DFT results

We ran r²SCAN on La2Ni4GaSi3 in P-4m2, No. 115 and found that its shear elastic modulus is 52 GPa and its Young's modulus (Y) is 136 GPa.